Calculated properties

When Sn3Zn3CdHg4PbO16 (P2) is calculated with DFT-r2SCAN, the volume per atom is 13.6 A^3/atom.
We ran r2SCAN+U shifted to the HSE06 gap on CrCaRbO4 (P21/m) and found that its refractive index n for 589 nm light polarised almost normal to the a–b plane is 1.81, its refractive index for 589 nm light polarised parallel to the b-axis is 1.81 and its refractive index for 589 nm light polarised at an angle of 6° to the a-axis is 1.87.
We ran r2SCAN+U+rVV10 on MoFeCl6 (P-31c) and found that its m_h (∥ ab) is 10 m0.
We ran r2SCAN+rVV10 with HSE06 band edges on a cubic GaSb(100)/orthorhombic LaAsTe(101) junction and found that its VBM of GaSb relative to LaAsTe is 0.657 eV and its CBM of GaSb relative to LaAsTe is 0.816 eV.